Simulation summary

C<sub>4</sub>F<sub>6</sub> [R-3m, rhombohedral] by rVV10 -> volume of the unit cell (hexagonal axes, 30 atoms) 399.3 Å³
HfTiN<sub>2</sub> [I4<sub>1</sub>/amd, tetragonal] by r2SCAN -> cell volume V 170.4 Å³, number of formula units Z 4
IrAu<sub>2</sub>Sn<sub>4</sub> [C2/m, monoclinic] by r2SCAN -> volume of the conventional unit cell (Z = 2) 318.1 Å³
CdAs<sub>2</sub>P<sub>2</sub> [P2<sub>1</sub>/c, monoclinic] by r2SCAN -> conventional cell volume (Z = 2) 226.0 Å³
Ni3Zr4S8 [Cm] by r2SCAN -> conventional cell volume 542.7 Å³, number of atoms in the cell 30
TiW2Mn [P4/nmm] by r2SCAN -> unit cell volume 116.2 Å³, number of atoms in the cell 8, volume per atom 14.53 Å³
Cu<sub>2</sub>ZnSiS<sub>2</sub>Te<sub>2</sub> [C2, monoclinic] by r2SCAN+SOC -> conventional cell volume 350.3 Å³, number of formula units Z 2
rutile SnO<sub>2</sub> [P4<sub>2</sub>/mnm, tetragonal] by WC -> unit cell volume (6 atoms) 75.51 Å³, volume per atom 12.58 Å³
CoNi4Si10 [C2/m] by PBEsol -> volume of the unit cell 385.3 Å³, number of formula units Z 2
CaMgW4O10 [Amm2] by PBEsol -> unit-cell volume 393.9 Å³, number of formula units Z 2, volume per atom 12.31 Å³
TbTiVN<sub>4</sub> [R3m, rhombohedral] by r2SCAN -> unit cell volume (hexagonal axes) 262.5 Å³, number of formula units Z 3
CdI2-type SnSe<sub>2</sub> by r2SCAN+D3(BJ) -> cell volume V (Z = 1) 78.86 Å³
U<sub>2</sub>Ta [P6/mmm, hexagonal] by PET-MAD-S 1.6 (machine-learned potential) -> cell volume V (3 atoms) 57.47 Å³
SnSb<sub>2</sub>O<sub>6</sub> [C2/c, monoclinic] by MACE-MPA-0 (machine-learned potential) -> volume of the conventional unit cell 489.6 Å³, number of atoms in the cell 36, volume per atom 13.60 Å³
MnP-type NiGe by r2SCAN -> unit cell volume 106.2 Å³, number of formula units Z 4
Zr2AuGa3 [Cm] by r2SCAN -> cell volume V (12 atoms) 214.4 Å³